DFT results

| Crystal | Space group | Theory | Width of hyperbolic range [eV] | Mean interband ε2 from 800 to 2500 nm |
|---|---|---|---|---|
| Cr2Fe2GeMn2Si | P-4m2 | DFT (r2SCAN) | 0.00 | 28 |
| Cu2Mg3Pd | P4/mmm | DFT (r2SCAN) | 0.00 | 27 |
| Ag12Al6Zn | R-3 | DFT (r2SCAN) | 0.00 | 55 |
| AuSe5Y6 | C2/m | DFT (r2SCAN) | 0.00 | 26 |
| AgAl3Ga4 | C2/m | DFT (r2SCAN) | 0.00 | 87 |
| BaBiSn2 | Cmcm | r²SCAN+rVV10 | 0.00 | 44 |
| Al3Ni2Y | P6/mmm | DFT (r2SCAN) | 0.00 | 39 |
| AgCaGa | Pnma | DFT (r2SCAN) | 0.00 | 32 |
| Ti3PN | Cmcm | DFT (r2SCAN) | 0.00 | 42 |
| Sc3AgGa12 | P4/mmm | DFT (r2SCAN) | 0.00 | 70 |
| CaZn11 | I41/amd | DFT (r2SCAN) | 0.00 | 56 |
| Al4Ga2Zn | P2_1/m | DFT (r2SCAN) | 0.00 | 102 |
| ScMgAg2 | P4/mmm | DFT (r2SCAN) | 0.00 | 26 |
| Li4Hg | I4/m | DFT (r2SCAN) | 0.00 | 26 |
| Sc2PS | R-3m | DFT (r2SCAN) | 0.00 | 2.8 |
| CuTi4N3 | P63/mmc | DFT (r2SCAN) | 0.00 | 47 |
| LaCu2Zn | Pnma | DFT (r2SCAN) | 0.00 | 41 |
| Al8CaSc3 | P3m1 | DFT (r2SCAN) | 0.00 | 38 |
| AgF5Na | C2/c | DFT (r2SCAN) | 3.10 | 0.13 |
| Au3Sb2Zn | I4/mmm | DFT (r2SCAN) | 0.00 | 42 |
| Ba2MgCu3Sn4 | P-4m2 | DFT (r2SCAN) | 0.00 | 23 |
| scandium (Sc) | P6_3/mmc | DFT (r2SCAN) | 0.00 | 31 |
| InSe5Sn4 | Immm | r²SCAN+rVV10 | 0.00 | 24 |
| PdRh5Sc6 | Immm | DFT (r2SCAN) | 0.00 | 30 |
| Al14GaZn | Amm2 | DFT (r2SCAN) | 0.00 | 108 |
| AuHfPt | I4mm | DFT (r2SCAN) | 0.00 | 5.0 |
| AgY5Zn2 | I4/mcm | DFT (r2SCAN) | 0.00 | 46 |
| AlPt2SiSr | I-4m2 | DFT (r2SCAN) | 0.00 | 32 |
| MgNi4P3 | P4/mmm | DFT (r2SCAN) | 0.00 | 28 |
| Al2HfO9Sr3 | P-3m1 | DFT (r2SCAN) | 0.00 | 3.6 |
| LaCu4 | I4/mmm | DFT (r2SCAN) | 0.00 | 39 |
| Ni2PtRu | P4/mmm | DFT (r2SCAN) | 0.00 | 105 |